Task: estimate the r²SCAN result for the (104) surface of TiV4MnRu2 intermetallic (space group P4/mmm, #123).
Answer: surface energy 2.72 J m⁻²

Task: estimate the r2SCAN+SOC result for hole transport in KAs4O6(N3) (space group P6/mmm, #191).
Answer: Seebeck coefficient α for a doping density of 1e+18/cm³ at 300 K 696 μV/K, Seebeck coefficient α for a doping density of 1e+19/cm³ at 300 K 497 μV/K, Seebeck coefficient α for a doping density of 1e+20/cm³ at 300 K 301 μV/K and Seebeck coefficient α for a doping density of 1e+21/cm³ at 300 K 114 μV/K